Compound; Symmetry; Case; Method; Remark; Pair binding energy ((Ba(Hf)–N(O))••• from Ba(Hf)× + N(O)•••, positive if bound) [eV]
monoclinic HfO₂; P2₁/c; N(O)-Ba(Hf) pair; HSE06; "the host may rearrange around Ba_Hf–N_O(+3); the host may rearrange around Ba_Hf(0); the host may rearrange around N_O(+3)"; 3.14